Simulation summary

r2SCAN run on Pd5In in R32 finished: density ρ = 11.45 g/cm³, avg. NN distance rNN = 2.782 Å, unit-cell edge length a = 4.836 Å, c-axis length = 13.89 Å, In-site bond length averaged over the 12 nearest neighbours = 2.808 Å
r2SCAN+rVV10 run on Cu2NpBr6 in P21/c finished: density ρ = 5.38 g/cm³
vdW-DF-cx run on Bi2SeS3 in Cmc21 finished: density ρ = 6.70 g/cm³, energy relative to competing phases = 23 meV per atom
r2SCAN run on bonattite (CuSO4·3H2O) finished: density ρ = 2.69 g/cm³, energy relative to competing phases = -2 meV per atom, E_coh = 3.85 eV per atom [measured: density 2.66 g/cm³ (monoclinic)]
r2SCAN+rVV10 run on SrYGa3O7 in Cmm2 finished: density ρ = 5.07 g/cm³, energy relative to competing phases = 36 meV per atom, E_coh = 5.66 eV per atom
r2SCAN run on Co2Fe3Se13 in C2/c finished: density ρ = 6.66 g/cm³, energy relative to competing phases = 47 meV per atom, E_coh = 3.35 eV per atom, DOS at EF = 0.26 per eV per atom
r2SCAN+rVV10 run on Zr0.6La0.21Ta0.19O1.99 glass (remark: a learned potential made the glass) finished: density ρ = 6.197 g/cm³, E = 116.307 GPa, average coordination number of the cations = 6.522, avg. bond length = 2.200 Å, formation energy = -3.571 eV per atom
r2SCAN run on FeNiIrGa in F-43m (remark: elastically unstable) finished: density ρ = 12.2 g/cm³
r2SCAN run on AlSnAsO6 in P312 finished: density ρ = 5.94 g/cm³, energy relative to competing phases = 14 meV per atom, E_coh = 5.03 eV per atom
r2SCAN run on ScNb2Al4 in I4/mmm finished: density ρ = 4.51 g/cm³, energy relative to competing phases = 17 meV per atom, E_coh = 4.91 eV per atom, DOS at EF = 0.36 per eV per atom
PBEsol run on CdZn4Al2 in C2/m finished: density ρ = 6.247 g/cm³, avg. NN distance rNN = 2.628 Å, unit-cell edge length a = 8.371 Å, b = 6.595 Å, c-axis length = 5.231 Å, lattice parameter β (conventional cell) = 128.0 degrees
r2SCAN run on YPt7Al4 in I4/mmm finished: density ρ = 14.09 g/cm³, energy relative to competing phases = 49 meV per atom, E_coh = 5.94 eV per atom, DOS at EF = 0.32 per eV per atom
PBEsol run on Ru5PtAg4Cu4 in P-1 finished: density ρ = 11.76 g/cm³, avg. NN distance rNN = 2.611 Å, unit-cell edge length a = 4.656 Å, b = 5.423 Å, c-axis length = 8.580 Å, avg. distance from Pt to its 12 NNs = 2.661 Å
r2SCAN run on Zr2O3 in P-4m2 finished: density ρ = 6.79 g/cm³, energy relative to competing phases = 24 meV per atom, E_coh = 7.35 eV per atom, DOS at EF = 0.13 per eV per atom
r2SCAN+rVV10 run on Bi4OTe3IF3 in R-3m finished: density ρ = 7.36 g/cm³, energy relative to competing phases = 114 meV per atom, E_coh = 3.19 eV per atom
r2SCAN+rVV10 run on BiScS3 in Pnma finished: density ρ = 5.01 g/cm³, energy relative to competing phases = 8 meV per atom, E_coh = 4.51 eV per atom